First-principles data

## hexagonal CrFeAs [#189]
r²SCAN results
reflectance (450 nm): 44 %
reflectance (550 nm): 44 %
reflectance (633 nm): 46 %
reflectance (650 nm): 47 %

## monoclinic NbNiSe₃ [#11]
r²SCAN+rVV10 results
reflectance (450 nm): 37 %
reflectance (550 nm): 38 %
reflectance (633 nm): 42 %
reflectance (650 nm): 42 %

## rhombohedral Y₃Sc₅S₈ [#166]
r²SCAN results
reflectance (450 nm): 29 %
reflectance (550 nm): 68 %
reflectance (633 nm): 82 %
reflectance (650 nm): 84 %

## hexagonal CaCdSn [#189]
r²SCAN results
reflectance (450 nm): 58 %
reflectance (550 nm): 61 %
reflectance (633 nm): 63 %
reflectance (650 nm): 63 %

## ZrCu6In6 [Immm]
r²SCAN results
reflectance (450 nm): 63 %
reflectance (550 nm): 57 %
reflectance (633 nm): 56 %
reflectance (650 nm): 56 %

## cubic ScAuZnGa [#216]
r²SCAN results
reflectance (450 nm): 59 %
reflectance (550 nm): 57 %
reflectance (633 nm): 65 %
reflectance (650 nm): 66 %

## tetragonal SrAg₂Ga₂ [#139]
r²SCAN results
reflectance (450 nm): 72 %
reflectance (550 nm): 79 %
reflectance (633 nm): 80 %
reflectance (650 nm): 80 %

## orthorhombic Y₂RhAs [#38]
r²SCAN results
reflectance (450 nm): 47 %
reflectance (550 nm): 46 %
reflectance (633 nm): 46 %
reflectance (650 nm): 46 %

## tetragonal Ca₂Pt₃AgZn₄ [#115]
r²SCAN results
reflectance (450 nm): 55 %
reflectance (550 nm): 66 %
reflectance (633 nm): 64 %
reflectance (650 nm): 64 %

## Sc6FeBi2 [P-62m]
r²SCAN results
reflectance (450 nm): 42 %
reflectance (550 nm): 43 %
reflectance (633 nm): 46 %
reflectance (650 nm): 47 %